First-principles data

Q: What does r²SCAN give for Sr3Pb2Ti6SnO18 in P3m1?
A: The unit-cell volume (30 atoms) is 368.1 Å³.

Task: estimate the PBE result for BaGd2ZnS5 in I4/mcm.
Answer: unit-cell volume 821.9 Å³ and number of formula units Z 4

Task: estimate the HSE06 result for LaYSe3 in Fdd2.
Answer: unit-cell volume 2567 Å³, number of formula units Z 16 and volume per atom 32.09 Å³

Q: What does PBE+D3 give for rutile GeO2 in P42/mnm?
A: The unit-cell volume (6 atoms) is 58.59 Å³.

Q: What does PBE+D3(BJ) give for CdO in Fm-3m?
A: The unit-cell volume is 106.5 Å³ and the number of atoms in the cell is 8.

Q: What does r²SCAN give for ordered In0.5Ga0.5As0.5Sb0.5 in P21/m?
A: The unit-cell volume (8 atoms) is 197.8 Å³ and the volume per atom is 24.73 Å³.

Task: estimate the r2SCAN+rVV10 result for Cs3Bi3Te2SSe3 in Cm.
Answer: unit-cell volume 846.0 Å³ and number of formula units Z 2

Q: What does PBEsol give for InSbPAs in Pmm2?
A: The unit-cell volume is 89.38 Å³ and the number of formula units Z is 1.

Task: estimate the r²SCAN result for ordered Cd0.5Hg0.5S in Pmc21.
Answer: unit-cell volume (8 atoms) 205.8 Å³

Task: estimate the r²SCAN result for ZrPtSn in P-62m.
Answer: unit-cell volume (9 atoms) 179.3 Å³ and volume per atom 19.93 Å³

Q: What does r²SCAN give for Ba2SmSbO6 in Fm-3m?
A: The unit-cell volume (40 atoms) is 622.0 Å³.

Task: estimate the PBEsol result for BaVO2 in R-3m (remark: not the ground state).
Answer: unit-cell volume (hexagonal axes, Z = 3) 159.9 Å³

Q: What does r2SCAN+rVV10 give for Tl4BrCl3 in Im-3m?
A: The unit-cell volume is 451.4 Å³ and the number of formula units Z is 2.

Task: estimate the PBE+SOC result for elpasolite Cs2NaYBr6 in Fm-3m.
Answer: unit-cell volume 1520 Å³ and number of formula units Z 4

Q: What does PET-MAD-S 1.6 (machine-learned potential) give for Al4PAs3 in R3m?
A: The unit-cell volume (hexagonal axes, 24 atoms) is 535.2 Å³.

Q: What does SevenNet-0 (machine-learned potential) give for Rb2BiSbO4 in C2?
A: The unit-cell volume is 361.8 Å³, the number of formula units Z is 2 and the volume per atom is 22.61 Å³.